First-principles data

Within r2SCAN meta-GGA, Fe6Ni5Pt (Cmmm) is found to have an energy above hull of 8 meV/atom, a cohesive energy of 4.89 eV/atom, a states at Fermi level of 0.61 per eV per atom, an unenhanced Sommerfeld coefficient of 17.4 mJ/(mol K²), a density of 9.79 g/cm³ and a formation energy with spin-orbit coupling of -0.142 eV/atom.
SrPtGe (P-6m2) was studied in r2SCAN meta-GGA, where its energy above hull equals 85 meV/atom, its cohesive energy equals 4.70 eV/atom, its states at Fermi level equals 0.72 per eV per atom, its unenhanced Sommerfeld coefficient equals 5.07 mJ/(mol K²), its density equals 8.15 g/cm³ and its formation energy with spin-orbit coupling equals -0.892 eV/atom.
Within r2SCAN meta-GGA, SrPd9Sb2 (I41/amd) is found to have an energy above hull of 6 meV/atom, a cohesive energy of 4.12 eV/atom, a states at Fermi level of 0.42 per eV per atom, an unenhanced Sommerfeld coefficient of 11.8 mJ/(mol K²), a density of 9.92 g/cm³ and a formation energy with spin-orbit coupling of -0.461 eV/atom.
Ca2Ti2O5 (P4/mmm) was studied in PBEsol+DMFT, where its electronic heat capacity coefficient γ equals 8.955 mJ/(mol K²).
Within r2SCAN meta-GGA, CaMn4S8 (R-3m) is found to have an energy above hull of 98 meV/atom, a cohesive energy of 3.97 eV/atom, a states at Fermi level of 0.31 per eV per atom, an unenhanced Sommerfeld coefficient of 9.4 mJ/(mol K²) and a density of 3.23 g/cm³.
Within PET-OMAD-S (machine-learned potential), half-Heusler ScPtSb is found to have a mean linear thermal expansion coefficient at 300 K of 8.541 10⁻⁶/K, a mean Grüneisen parameter at 300 K of 1.540, a heat capacity at constant pressure at 300 K of 71.79 J/(mol K) and an entropy at 298.15 K of 105.48 J/(mol K).
MnCoGa (I4mm) was studied in r2SCAN meta-GGA, where its energy above hull equals 0.0 meV/atom, its cohesive energy equals 3.85 eV/atom, its states at Fermi level equals 0.17 per eV per atom, its unenhanced Sommerfeld coefficient equals 1.20 mJ/(mol K²) and its density equals 7.94 g/cm³.
Ti4ON (I41md) was studied in r2SCAN meta-GGA, where its energy above hull equals 23 meV/atom, its cohesive energy equals 6.09 eV/atom, its states at Fermi level equals 0.44 per eV per atom, its unenhanced Sommerfeld coefficient equals 6.24 mJ/(mol K²) and its density equals 5.01 g/cm³.